DFT results

Within PBEsol+DMFT, Zn5RhCa in P4/mmm, tetragonal is found to have an electronic heat capacity coefficient γ of 7.763 mJ/(mol K²).